Compound; Symmetry; System; Functional; Remark; Formation energy with Fermi level in mid gap [eV]
GeIrSe; P2₁, No. 4; Se-site Cl, at (0.34, 0.26, 0.94) on Wyckoff site 2a, growth optimized to form this defect; r2SCAN with HSE06 band edges; -; 1.06
ordered Mg₀.₇₅Zn₀.₂₅O; Pm-3m, No. 221; Mg vacancy, at the allowed chemical potentials that minimize its formation energy; r2SCAN with HSE06 band edges; further charges may be stable; 0.59